Simulation summary

According to GGA-PBEsol, tetragonal Pd6NiAg [P4/mmm] (+0.5% strain applied along the [001] axis) has a lattice parameter a of 3.853 Å, a c of 7.717 Å, a D_calc of 11.67 g/cm^3, a mean nearest-neighbour distance of 2.683 Å, a distance from nickel to the closest atom in its first coordination shell of 2.669 Å and a maximum distance from Ni to its first-shell neighbors of 2.725 Å. According to r²SCAN, VRu3Si2 [P4/mmm] has a Weiss temperature of 585 K.